Cu2TeCl6 (R-3), sheet, 1 layer by SevenNet-0+D3(BJ) (machine-learned potential) → cleavage energy 0.25 J/m²
Ti2STe3 (Pm), sheet, 1 layer by rVV10 → cleavage energy 0.41 J/m²
CuAs2Se (P3m1), sheet, 2 layers by rVV10 → cleavage energy 0.85 J/m²
Mg$_2$Ga$_2$S$_5$ (P$\bar{3}$m1), atomically thin sheet, 2 ML by r2SCAN+rVV10 → cleavage energy 0.26 J/m²